First-principles data

With HSE06, we obtain for the Ca_Al–Mg_Al pair in sapphire (Al₂O₃) (remark: the host may rearrange around Ca_Al–Mg_Al(+1)) a transition level ε(0/+) measured from the VBM of 0.62 eV and a transition level ε(0/+) measured down from the CBM of 7.48 eV.
Calculations on orthorhombic Ca₃Sn₂O₇ (calcium tin oxide) (Cmcm) with r2SCAN yield an energy offset between the first and second valence bands of 0.02 eV.
With r2SCAN, we obtain for hexagonal Ba-Pt-Ga compound BaPt₃Ga₂ (P6/mmm) a mean atomic volume of 19 Å³/atom.
Calculations on monoclinic La₂Zr₃O₉ (lanthanum zirconium oxide) (C2/m) with HSE06 yield a calculated smallest direct gap of 4.86 eV and a calculated energy gap including spin-orbit interaction of 4.86 eV.